Calculated properties

Sr2MgRh3Zn4 [P-4m2, #115]
functional: r²SCAN
bulk modulus: 78 GPa

GdPb3 [Pm-3m, #221]
functional: r²SCAN
bulk modulus: 54 GPa

Ir3InB [R-3m, #166]
functional: r²SCAN
bulk modulus: 222 GPa

Hf2NbIn [P4/mmm, #123]
functional: r2SCAN+rVV10
bulk modulus: 119 GPa

LaYGe2 [Amm2]
functional: r²SCAN
bulk modulus: 75 GPa

Y2Ni3PdSi4 [P-4m2, #115]
functional: r²SCAN
bulk modulus: 148 GPa

Sr5Ga4 [C2/m, #12]
functional: r²SCAN
bulk modulus: 26 GPa

hafnium trisulfide [P2_1/m, #11]
functional: r2SCAN+rVV10
bulk modulus: 45 GPa